Calculated properties

## tetragonal Rh4VTi5 (P4/mmm, no. 123)
DFT (r2SCAN) results
energy above hull (E_hull): 40 meV per atom
cohesive energy (E_coh): 5.66 eV/atom
density of states at the Fermi level: 0.93 per eV per atom
bare Sommerfeld coefficient: 21.9 mJ/(mol K²)
ρ: 7.86 g cm⁻³

## cubic Zn4ScY (F-43m, no. 216)
DFT (r2SCAN) results
energy above hull (E_hull): 62 meV per atom
cohesive energy (E_coh): 2.72 eV/atom
density of states at the Fermi level: 0.64 per eV per atom
bare Sommerfeld coefficient: 9.00 mJ/(mol K²)
ρ: 6.19 g cm⁻³